Calculated properties

EAM (force field) predicts that Au₃Cu (Pm-3m) has a cell volume of 61.21 Å³ and a number of formula units Z of 1.
r²SCAN gives Cu₂GeTeSe₂ (Cmc2₁) a cell volume (24 atoms) of 556.8 Å³.
MACE-MPA-0 (machine-learned potential) gives In8PAs7 (I-42m) a cell volume of 936.7 Å³ and a number of atoms in the cell of 32.
r²SCAN gives PdPt₂CoGe₂ (P-6m2) a cell volume (Z = 1) of 84.83 Å³.
r²SCAN gives Sb4As2SeS2 (C2/m) (remark: doubtful: it relaxed to a cell whose proportions differ from the given one's by over 8%) a cell volume (18 atoms) of 504.1 Å³.
r²SCAN gives TaRhPtZn (I-4m2) a cell volume of 119.1 Å³, a number of atoms in the cell of 8 and a volume per atom of 14.89 Å³.
r2SCAN+U+rVV10 gives CeCo₂Br₈ (C2/c) a cell volume (44 atoms) of 1380 Å³.
PET-MAD-S 1.6 (machine-learned potential) gives ordered Rb₀.₅K₀.₅P₃ (I422) a cell volume (16 atoms) of 525.6 Å³ and a volume per atom of 32.85 Å³.
HSE06 predicts that TiGeO₄ (I-4) has a cell volume of 257.8 Å³ and a number of atoms in the cell of 12.
PBEsol predicts that Co₂C (Pnnm) has a cell volume (6 atoms) of 53.24 Å³.
PBEsol predicts that HgIn₄Sb₄S (R3m) has a cell volume (hexagonal axes) of 987.5 Å³ and a number of formula units Z of 3.
r2SCAN+rVV10 predicts that Co₅Al₂Te₃ (P6₃/mmc) has a cell volume of 313.6 Å³ and a number of formula units Z of 2.